r²SCAN run on Zr6RuPd (I4/mmm, No. 139) finished: interband ε2 (0.5 eV) = 96, interband ε2 (0.75 eV) = 54, interband ε2 (1 eV) = 40, interband ε2 (1.25 eV) = 36, interband ε2 (1.5 eV) = 30, interband ε2 (2 eV) = 25
r²SCAN run on SrPtAl2 (Cmcm) finished: interband ε2 (3 eV) = 7.4, interband ε2 (5 eV) = 5.0
r²SCAN run on K3Au2 (Immm, No. 71) finished: interband ε2 (0.5 eV) = 6.7, interband ε2 (0.75 eV) = 8.2, interband ε2 (1 eV) = 6.9, interband ε2 (1.25 eV) = 5.1, interband ε2 (1.5 eV) = 4.0, interband ε2 (2 eV) = 4.8
r²SCAN run on Co3AuSi6 (R-3m, No. 166) finished: interband ε2 (3 eV) = 11, interband ε2 (5 eV) = 11